We ran DFT (PBEsol) on tetragonal Ta2WCu (P4/mmm) and found that its cell volume V is 62.63 Å³ and its number of formula units Z is 1.
We ran DFT (r2SCAN) on rhombohedral GaAlAsSb (R3m) and found that its cell volume V (hexagonal axes, 24 atoms) is 622.7 Å³.
When tetragonal PtS (P4_2/m) is calculated with PET-OMat-S (machine-learned potential), the cell volume V is 280.2 Å³ and the number of formula units Z is 8.
When monazite LaPO4 is calculated with RPBE, the cell volume V is 328.3 Å³ and the number of atoms in the cell is 24.
When tausonite (SrTiO3) is calculated with DFT (PBEsol), the cell volume V is 58.98 Å³ and the number of formula units Z is 1.
When cubic Ba2RuTaO6 (Fm-3m) is calculated with PET-OMat-S (machine-learned potential), the cell volume V is 546.8 Å³ and the number of atoms in the cell is 40.
When tetragonal Cu2CdSiSe4 (I-42m) is calculated with r2SCAN+rVV10, the cell volume V (Z = 2) is 353.3 Å³.
When Li2ReS3 (R-3c) is calculated with DFT (r2SCAN), the cell volume V (hexagonal axes, 36 atoms) is 528.0 Å³.
When trigonal MgHg4Zn3Te8 (P3m1) is calculated with DFT (r2SCAN), the cell volume V is 522.0 Å³, the number of formula units Z is 1 and the volume per atom is 32.62 Å³.
We ran hybrid DFT (HSE06) on MgSeO4 (I-4) and found that its cell volume V is 231.2 Å³, its number of atoms in the cell is 12 and its volume per atom is 19.27 Å³.
When La4SnAsTe2 (P2/m) is calculated with r2SCAN+SOC, the cell volume V is 269.9 Å³ and the number of formula units Z is 1.
When trigonal ZrTi3N2S2 (P3m1) is calculated with optB88-vdW, the cell volume V is 103.7 Å³, the number of formula units Z is 1 and the volume per atom is 12.97 Å³.